DFT results

Task: estimate the DFT-HSE06 result for AlInSiO<sub>4</sub> (space group P6<sub>3</sub>, No. 173).
Answer: unit cell volume (Z = 2) 213.5 Å³

Q: What does rev-vdW-DF2 give for matlockite-type BaIF (space group P4/nmm)?
A: The volume of the conventional unit cell (Z = 2) is 170.9 Å³.

Task: estimate the r2SCAN+U result for ULi<sub>3</sub>O<sub>4</sub> (space group Pm-3m, No. 221).
Answer: conventional cell volume 80.64 Å³, number of atoms in the cell 8 and volume per atom 10.08 Å³

Q: What does LDA+U give for Ba3Zn2Sb4 (space group C2/m)?
A: The unit cell volume (18 atoms) is 561.6 Å³.

Q: What does DFT-PBEsol give for V6Mo3MnCr2 (space group Cmmm)?
A: The volume of the unit cell (Z = 2) is 309.9 Å³ and the volume per atom is 12.91 Å³.

Task: estimate the DFT-PBE result for BiAgLi<sub>2</sub> (space group Fm-3m, No. 225).
Answer: unit cell volume (Z = 4) 303.9 Å³ and volume per atom 18.99 Å³

Task: estimate the DFT-HSE06 result for CdK<sub>2</sub>O<sub>2</sub> (space group Pbcn, No. 60).
Answer: conventional cell volume 385.8 Å³ and number of atoms in the cell 20

Q: What does SevenNet-l3i5 (machine-learned potential) give for WZ AlAs?
A: The cell volume (Z = 2) is 94.18 Å³.

Q: What does DFT-r2SCAN give for SrCaZnGeS5 (space group Pbca)?
A: The cell volume (Z = 8) is 1627 Å³ and the volume per atom is 22.60 Å³.

Q: What does WC give for SnMnF<sub>6</sub> (space group Fm-3m, No. 225) (remark: not the ground state)?
A: The cell volume V is 538.9 Å³, the number of formula units Z is 4 and the volume per atom is 16.84 Å³.

Q: What does DFT-r2SCAN give for Pt<sub>3</sub>RuCsP<sub>2</sub> (space group I4/mmm, No. 139)?
A: The unit-cell volume is 578.5 Å³, the number of atoms in the cell is 28 and the volume per atom is 20.66 Å³.

Task: estimate the r2SCAN+U result for FeRhO3 (space group R-3).
Answer: unit cell volume (hexagonal axes) 313.8 Å³ and number of formula units Z 6

Q: What does PET-OMat-S (machine-learned potential) give for AgSbSe (space group Pmn2<sub>1</sub>, No. 31)?
A: The volume of the unit cell is 153.6 Å³ and the number of atoms in the cell is 6.

Task: estimate the DFT-PBEsol result for HgCdSeTe (space group P4/nmm, No. 129).
Answer: cell volume (8 atoms) 201.4 Å³

Task: estimate the BEEF-vdW result for Li<sub>2</sub>O (space group P4<sub>2</sub>/mnm, No. 136).
Answer: unit cell volume (Z = 2) 57.64 Å³

Q: What does AM05 give for Pt<sub>5</sub>Os (space group Cmmm, No. 65)?
A: The unit-cell volume (Z = 2) is 176.4 Å³.

Q: What does DFT-r2SCAN give for Al<sub>2</sub>La<sub>2</sub>Ca (space group Cmmm, No. 65)?
A: The unit cell volume (10 atoms) is 325.9 Å³.

Task: estimate the r2SCAN+rVV10 result for C<sub>6</sub>H<sub>7</sub>BrN<sub>2</sub>O<sub>3</sub>Pb (space group P2<sub>1</sub>/c, No. 14).
Answer: volume of the unit cell 936.8 Å³, number of atoms in the cell 80 and volume per atom 11.71 Å³

Q: What does rev-vdW-DF2 give for Ti<sub>2</sub>Zr<sub>2</sub>TeSe<sub>4</sub>S<sub>3</sub> (space group Pm, No. 6)?
A: The unit-cell volume is 277.3 Å³ and the number of formula units Z is 1.

Task: estimate the DFT-r2SCAN result for Tl3BiF6 (space group P21/c).
Answer: unit-cell volume 421.8 Å³ and number of formula units Z 2

Task: estimate the DFT-PBE result for CoNi3Si8 (space group R-3m).
Answer: volume of the unit cell (hexagonal axes, 36 atoms) 474.9 Å³

Q: What does DFT-HSE06 give for NaRb<sub>3</sub>Te<sub>2</sub> (space group Ibam, No. 72)?
A: The unit-cell volume is 1074 Å³ and the number of atoms in the cell is 24.

Q: What does DFT-r2SCAN give for V<sub>2</sub>Te (space group Pmmn, No. 59)?
A: The unit cell volume (6 atoms) is 108.1 Å³.

Q: What does DFT-r2SCAN give for Si (space group P2<sub>1</sub>/m, No. 11)?
A: The cell volume (18 atoms) is 372.2 Å³ and the volume per atom is 20.68 Å³.

Q: What does r2SCAN+D3(BJ) give for TiNBr (space group R-3m, No. 166)?
A: The unit cell volume (hexagonal axes, 18 atoms) is 289.0 Å³.

Task: estimate the DFT-r2SCAN result for PtIr<sub>3</sub>Sc<sub>4</sub> (space group P4/mmm, No. 123).
Answer: unit-cell volume 134.9 Å³ and number of formula units Z 1

Task: estimate the PET-OMat-S (machine-learned potential) result for InGaAlSb3 (space group Pmm2).
Answer: unit cell volume (Z = 2) 386.1 Å³

Q: What does r2SCAN+rVV10 give for HfNiBeS<sub>4</sub> (space group Pnma, No. 62)?
A: The unit-cell volume is 496.7 Å³ and the number of atoms in the cell is 28.

Q: What does DFT-PBEsol give for Mg<sub>2</sub>Sr<sub>3</sub>P<sub>4</sub> (space group C2/m, No. 12)?
A: The volume of the unit cell (18 atoms) is 429.9 Å³.

Q: What does BEEF-vdW give for Ga<sub>2</sub>ZnGeO<sub>6</sub> (space group P-3m1, No. 164)?
A: The volume of the conventional unit cell is 120.9 Å³, the number of atoms in the cell is 10 and the volume per atom is 12.09 Å³.

Q: What does DFT-r2SCAN give for GaAlSr<sub>2</sub>Ba<sub>4</sub>O<sub>2</sub> (space group I4/mmm, No. 139)?
A: The unit cell volume (20 atoms) is 614.6 Å³.

Q: What does DFT-r2SCAN give for Cu<sub>4</sub>Ca<sub>5</sub>S<sub>7</sub> (space group P6<sub>3</sub>/mmc, No. 194)?
A: The unit-cell volume (32 atoms) is 617.3 Å³.